Calculations on the AgBaP$_{3}$O$_{9}$ (001) surface [P2$_{1}$2$_{1}$2$_{1}$, no. 19] (top layer O, then O and BaO, from the bulk band edges) with HSE yield a conduction band minimum below the vacuum level of 1.50 eV.
Calculations on Rb2CuV2O4(PO4)2 [P21/c] with HSE yield a highest Cu on-site moment magnitude within atom-centered spheres of 0.77 Bohr magnetons.
Calculations on electrons in Ag2HgSiSe3S [Cm] with HSE06 + spin-orbit coupling yield a thermopower at 900 K for a doping level of 1e+18 cm⁻³ of -440 μV/K, a thermopower at 900 K for a doping level of 1e+19 cm⁻³ of -250 μV/K and a thermopower at 900 K for a doping level of 1e+20 cm⁻³ of -115 μV/K.
Calculations on HfCrCuSe$_{4}$ [Imma, no. 74] with r²SCAN yield a hole eff. mass (a direction) of 0.33 m_0, a hole effective mass along [001] of 0.61 m_0 and an effective mass of holes in the b direction of 0.90 m_0.
With r²SCAN, we obtain for HfO$_{2}$ [Pbca, no. 61] a bulk elastic modulus of 216 GPa. Experiment gives HfO2 (PbCl2 type, Pnma) a bulk modulus of 340 GPa.
With r²SCAN, we obtain for Ca$_{5}$Si$_{2}$N$_{6}$ [C2/c, no. 15] (calculated at 300 K) a lattice thermal conductivity κ$_{L}$ of an individual 100 nm crystallite along the a axis of 2.5 W/(m·K), a single-grain lattice thermal conductivity κ$_{l}$ (b axis, 100 nm grain) of 1.9 W/(m·K) and a lattice thermal conductivity κ$_{L}$ of an individual 100 nm crystallite along the c axis of 2.0 W/(m·K).
Calculations on PuZnF$_{6}$ [Fm-3m, no. 225] with HSE yield a theoretical E$_{gap}$ of 3.95 eV.
With HSE, we obtain for the 1s core orbital of boron in alpha-B$_{2}$O$_{3}$ a binding energy with respect to the top of the valence band of 188.31 eV.
With r²SCAN, we obtain for the Pd$_{3}$NiSi$_{4}$ (001) surface [P2$_{1}$/m, no. 11] (top layer Si, then Pd, Pd, Si, Si and Ni) a WF of 4.71 eV.
With HSE, we obtain for BiH$_{4}$Cl [P2$_{1}$/m, no. 11] a theoretical minimum vertical gap between the valence and conduction bands of 0.84 eV and a theoretical E$_{g}$ (with SOC) of 0.00 eV.
Calculations on AuSr$_{8}$As$_{5}$ [I-4, no. 82] with r2SCAN+rVV10 shifted to the HSE06 gap yield a n$_{∞}$ of 3.03, an ion-clamped dielectric constant of 9.19, a real part of the complex refractive index at 589 nm of 3.91, a birefringence Δn at long wavelengths of 0.121, a birefringence at 589 nm of 0.063 and a photon energy at which the direct absorption coefficient reaches 1 μm⁻¹ of 1.63 eV.
With r²SCAN, we obtain for Sr3Pd3Ga8 [C2/m] a Bader partial charge averaged over Sr sites of 1.32 e, a Bader partial charge averaged over Pd sites of -0.93 e and a Bader partial charge averaged over Ga sites of -0.15 e.
Calculations on La8In2Ga [Immm] with r²SCAN yield a 5p-projected electron count per In site in the occupied bands of 2.1, an occupied In 5p band center relative to the Fermi level of -1.42 eV, a 4s-projected electron count per Ga site in the occupied bands of 1.2, an occupied Ga 4s band center relative to the Fermi level of -5.90 eV, a 4p-projected electron count per Ga site in the occupied bands of 2.1 and an occupied Ga 4p band center relative to the Fermi level of -1.43 eV.
With r²SCAN, we obtain for Tl2OsCl2F4 [C2/m] a V/N of 22.5 A^3/atom.
Calculations on a complex of a Zr dopant on a Ga site and a F dopant on an O site in β-Ga$_{2}$O$_{3}$ [C2/m, no. 12] with HSE yield a M$_{tot}$ (q = +2) of 0 Bohr magnetons.
Calculations on MnCa$_{2}$LiH$_{6}$ [Fm-3m, no. 225] with r²SCAN yield an electron effective mass of 2.70 m_0.